Simulation summary

When RbBeP (P63/mmc, #194) is calculated with PET-OMAD-S (machine-learned potential), the lowest optical phonon at the zone centre (negative if imaginary) is 60.52 cm⁻¹, the mean lattice thermal conductivity at 300 K is 11.74 W/(m K), the lattice thermal conductivity across the c axis at 300 K is 15.64 W/(m K), the lattice thermal conductivity along the c axis at 300 K is 3.949 W/(m K) and the mean lattice thermal conductivity at 300 K with a single isotope of each element is 11.78 W/(m K). We ran r2SCAN+SOC on free carriers (electrons) in Al2BiAs (I-42d, #122) (remark: The undoped crystal's own electrons and holes change the coefficient by 10 μV/K or more up to 10¹⁸ per cm³ at 900 K, and the second set's often at heavier doping and lower temperature too. Those values hang on the gap, and on giving electrons and holes the same relaxation time. r2SCAN usually makes a gap too narrow. HSE06 gives these bands a gap of 1.08 eV) and found that its Seebeck coefficient at 600 K (doping 1e+18 per cm³) is -538 μV/K, its Seebeck coefficient at 600 K (doping 1e+19 per cm³) is -347 μV/K, its Seebeck coefficient at 600 K (doping 1e+20 per cm³) is -178 μV/K and its Seebeck coefficient at 600 K (doping 1e+21 per cm³) is -79 μV/K. We ran HSE on CuAl2O4 (Fd-3m) and found that its lattice constant a is 8.081 Å. In the lab, it shows a = 8.079 Å (spinel, single crystal, synthetic, single-crystal XRD). We ran r²SCAN on PaNi2H6 (P6/mmm, #191) and found that its nearest neighbours (Ni–H) is 1.64 Å and its nearest neighbours (Pa–H) is 2.40 Å. We ran r2SCAN+SOC on free carriers (electrons) in α-K2ZnBr4 and found that its Seebeck coefficient at 600 K (doping 1e+18 per cm³) is -466 μV/K, its Seebeck coefficient at 600 K (doping 1e+19 per cm³) is -272 μV/K and its Seebeck coefficient at 600 K (doping 1e+20 per cm³) is -106 μV/K. When a ZrNi3 (10-10) contact to ZnGeN2 (100) is calculated with r2SCAN+rVV10 with HSE06 band edges (remark: this method failed a lab check: a barrier's change between two metals on one substrate), the electron barrier is 1.64 eV and the hole barrier is 1.63 eV. We ran r2SCAN+U+rVV10 on Rb2LiMnBr5 (Cmc21, #36) and found that its electron density of states mass is 0.69 m_e, its effective density of conduction states at 300 K is 1.4e+19 per cm³, its distance to the next conduction band of its spin is 0.04 eV, its hole mass is 6.5 m_e, its hole density of states mass is 6.1 m_e and its effective density of valence states at 300 K is 3.8e+20 per cm³. We ran r²SCAN on La4Au5Ge2 (P2/m, #10) and found that its states at the Fermi level per eV per atom of its element (La 5d) is 0.81, its states at the Fermi level per eV per atom of its element (La 4f) is 0.10, its states at the Fermi level per eV per atom of its element (Au 5d) is 0.070, its states at the Fermi level per eV per atom of its element (Ge 4s) is 0.027 and its states at the Fermi level per eV per atom of its element (Ge 4p) is 0.46. We ran r²SCAN on FrRh(SO4)2 (P-1, #2) and found that its hole mass (at 9° from a) is 1.7 m_e and its hole mass (at 15° from the normal to the ac plane) is 3.6 m_e. When SiMgON glass (29.7 at.% Si, 7.9 at.% Mg, 52.4 at.% O and 10 at.% N) is calculated with r2SCAN+rVV10 (remark: a learned potential made the glass), the harmonic heat capacity (100 K) is 0.249 J/(g K), the harmonic heat capacity (150 K) is 0.409 J/(g K), the harmonic heat capacity (200 K) is 0.545 J/(g K), the harmonic heat capacity (250 K) is 0.658 J/(g K), the harmonic heat capacity (300 K) is 0.753 J/(g K) and the harmonic heat capacity (400 K) is 0.894 J/(g K). When BaZrF6 (P21/c, #14) (at a temperature of 300 K) is calculated with r²SCAN, the frequency below which heat is carried (50%) is 43 cm-1 and the frequency below which heat is carried (90%) is 302 cm-1. We ran r2SCAN shifted to the HSE06 gap on SmMg2H7 (P41212, #92) (remark: 4f levels left out) and found that its onset of direct absorption at 1 per μm is 3.60 eV, its calculated onset above band gap is 0.33 eV, its onset of direct absorption at 10 per μm is 3.74 eV, its direct absorption at 589 nm is 0.00 per μm and its efficiency of an ideal solar cell 0.5 μm thick by direct absorption is 0.8 %. We ran r2SCAN+rVV10 on NH4BF4 (Pnma) and found that its hole mass (along a) is 20 m_e, its hole mass (along c) is 22 m_e and its hole mass (along b) is 29 m_e. We ran r²SCAN on Ca3Cu4Al4 (I-43m, #217) and found that its field gradient Vzz (Ca) is -3.07 ×10²¹ V/m², its field gradient's asymmetry (Ca) is 0.00, its quadrupole coupling size (Ca) is 3.03 MHz, its highest NQR line (Ca) is 0.649 MHz, its field gradient Vzz (Cu) is -2.48 ×10²¹ V/m² and its field gradient's asymmetry (Cu) is 0.00. When free carriers (electrons) in HfGe2O6 (C2/c, #15) is calculated with r2SCAN+SOC, the Seebeck coefficient at 600 K (doping 1e+18 per cm³) is -514 μV/K, the Seebeck coefficient at 600 K (doping 1e+19 per cm³) is -318 μV/K, the Seebeck coefficient at 600 K (doping 1e+20 per cm³) is -142 μV/K and the Seebeck coefficient at 600 K (doping 1e+21 per cm³) is -49 μV/K. We ran TM on NbMoPd (P4/nmm) (-2% biaxial strain in the (001) plane) and found that its density of states within about 0.2 eV of the Fermi level is 0.652 states/eV per atom, its energy relative to the unstrained cell is 13.40 meV/atom and its mean in-plane stress, positive in tension is -6.400 GPa. We ran r2SCAN with HSE06 band edges on Ta-site W in SrTaF7 (P21/m, #11) (remark: Its formation energy is below zero at every Fermi level, so either the crystal takes up this defect in bulk, or a competing phase that would limit it isn't listed) and found that its unpaired electrons (charge +1) is 0.00, its unpaired electrons (charge 0) is 1 and its unpaired electrons (charge -1) is 2. When AgIn(SeO4)2 (C2/m, #12) is calculated with r²SCAN, the mean on site force constant (Ag) is 45 N/m, the mean on site force constant (In) is 255 N/m, the mean on site force constant (Se) is 912 N/m and the mean on site force constant (O) is 259 N/m. We ran r²SCAN on GaScO3 (R3m) and found that its hole mass (harmonic mean over directions) is 0.744 m_e. We ran HSE on SbSeI (P21/m) and found that its calculated layer band gap is 1.93 eV. When Co2TiSi2 (I4/mmm) is calculated with HSE, the bulk modulus is 205 GPa. When Ti2Co2RhIrSi2 (P-4m2, #115) is calculated with HSE, the calculated band gap is 0.57 eV. When Al (100) on ZnCl2 (110) is calculated with r2SCAN+rVV10, the shortest distance across is 2.34 Å and the interface dipole is -0.494 eV. We ran MS2 on Li2CdSiS2Se2 (Pm) (remark: doubtful: it includes the strain energy of another functional's geometry) and found that its energy of formation is -0.95 eV/atom. When AcPd2Sn2 (Fddd) is calculated with r²SCAN, the calculated band gap is 0.00 eV. When an YP (100) contact to Cu2WS4 (001) is calculated with r2SCAN+rVV10 with HSE06 band edges (remark: this method failed a lab check: a barrier's change between two metals on one substrate), the electron barrier is 0.26 eV and the hole barrier is 2.04 eV. We ran r²SCAN on YP5(10-1) surface (P21/m, #11) (P-terminated, with YP2 beneath) and found that its calculated gap at face is 0.33 eV. We ran r2SCAN+rVV10 on AgSnTeSe (R-3m, #166) and found that its mean interband ε2 from 800 to 2500 nm is 7.7. We ran r²SCAN on Zr2As3Se (P4mm) and found that its nearest neighbours (As–As) is 2.69 Å, its nearest neighbours (Zr–As) is 2.84 Å and its nearest neighbours (Zr–Se) is 2.84 Å. We ran r2SCAN+rVV10 on 1L-GeS contacted by Pd (110) (remark: the sheet didn't stay whole) and found that its unrelaxed work of separation is 3.80 J/m², its spacing is 1.24 Å, its work function of the contact is 4.84 eV and its change of vacuum level on adding the sheet is -0.0911 eV. When NaP3O8 (C2/m) is calculated with r²SCAN, the mean electron mass is 0.78 m_e. When Tb-site Mg in Tb3ONSe2 (C2/m, #12) (4i site, fractional coordinates 0.19, 0, 0.68, growth regime where this defect forms most readily) is calculated with r2SCAN with HSE06 band edges (remark: further charges may be stable), the formation energy with Fermi level at valence band top (charge 0) is 2.08 eV and the formation energy with Fermi level at valence band top (charge -1) is 2.65 eV.